First-principles data

a constant relaxation time in r2SCAN with spin-orbit coupling run on Li₂TbGa (Fm3̄m, #225), temperature: 300 finished: intrinsic (undoped) thermoelectric power at room temperature = -18 μV/K